Calculated properties

Ta2NbWMo2 (space group Cmmm, orthorhombic)
functional: DFT-PBEsol
cell volume: 196.5 Å³
number of formula units Z: 2
volume per atom: 16.37 Å³

K6ZnBi5 (space group Pmmn)
functional: r2SCAN+rVV10
cell volume: 955.9 Å³
number of atoms in the cell: 24
volume per atom: 39.83 Å³

Ga4AlAs3Sb2 (space group R3m)
functional: PET-MAD-S 1.6 (machine-learned potential)
cell volume (hexagonal axes, 30 atoms): 756.4 Å³

LuCoC2 (space group Amm2)
functional: DFT (r2SCAN)
cell volume: 90.16 Å³
number of atoms in the cell: 8

ScInN2 (space group I41/amd)
functional: PET-OMat-S (machine-learned potential)
cell volume: 196.8 Å³
number of formula units Z: 4

Sr4CuNi3Ge2Si2 (space group Fmm2, orthorhombic)
functional: MACE-MPA-0 (machine-learned potential)
cell volume (Z = 4): 1126 Å³

ZnWO4 (space group I41/a, tetragonal)
functional: hybrid DFT (HSE06)
cell volume (Z = 4): 277.3 Å³
volume per atom: 11.55 Å³

MgZn2O3 (space group Cm)
functional: DFT-PBEsol
cell volume (24 atoms): 284.6 Å³